Computed values

Task: estimate the BLYP result for TlIrNbLi in F4̄3m, cubic.
Answer: unit cell volume 277.8 Å³, number of atoms in the cell 16 and volume per atom 17.36 Å³

Task: estimate the r²SCAN+U+rVV10 result for MnBrF in Pmn21.
Answer: unit cell volume (Z = 2) 109.6 Å³ and volume per atom 18.26 Å³

Task: estimate the r2SCAN meta-GGA result for 2H-GaS.
Answer: unit cell volume 179.8 Å³ and number of formula units Z 4

Q: What does r2SCAN meta-GGA give for Sc5Se2 in C2/c?
A: The unit cell volume is 617.1 Å³ and the number of formula units Z is 4.

Task: estimate the MACE-MPA-0 (machine-learned potential) result for MoHf in Cmme, orthorhombic.
Answer: unit cell volume 150.3 Å³ and number of formula units Z 4

Q: What does GFN1-xTB (tight binding) give for HfTi₃CN₃ in P4/mmm, tetragonal?
A: The unit cell volume is 77.83 Å³ and the number of atoms in the cell is 8.

Task: estimate the r2SCAN meta-GGA result for Rh₂BaSi₂ in I4/mmm, tetragonal.
Answer: unit cell volume 206.2 Å³ and number of formula units Z 2

Task: estimate the HSE06 hybrid DFT result for In3GaP2As2 in Cmm2.
Answer: unit cell volume 409.3 Å³ and number of formula units Z 2

Task: estimate the DFT (PBEsol) result for TiScMg in P3m1, trigonal.
Answer: unit cell volume (Z = 1) 61.68 Å³ and volume per atom 20.56 Å³

Q: What does MACE-MPA-0 (machine-learned potential) give for CoRu₂Hf₃As₃ in Amm2, orthorhombic?
A: The unit cell volume is 285.7 Å³ and the number of atoms in the cell is 18.

Task: estimate the DFT (PBEsol) result for Ga₄Cu₂YCa in Amm2, orthorhombic.
Answer: unit cell volume (16 atoms) 277.5 Å³

Q: What does SCAN give for KV4O10 in Cmcm?
A: The unit cell volume (60 atoms) is 787.2 Å³ and the volume per atom is 13.12 Å³.

Q: What does r2SCAN meta-GGA give for RuIr in P-3m1?
A: The unit cell volume (Z = 2) is 55.75 Å³.

Q: What does r2SCAN meta-GGA give for Pb₂SeO₄F₂ in C2/c, monoclinic?
A: The unit cell volume is 546.5 Å³ and the number of atoms in the cell is 36.

Q: What does HSE06 hybrid DFT give for YLu3Sb2Se2 in Cm?
A: The unit cell volume (Z = 2) is 408.8 Å³.

Task: estimate the r²SCAN+D3(BJ) result for C₄N₅S₃ in P1̄, triclinic.
Answer: unit cell volume 324.4 Å³ and number of atoms in the cell 24